First-principles data

## ScN [Cmcm, no. 63]
PBE results
cell volume V (8 atoms): 107.3 Å³
volume per atom: 13.41 Å³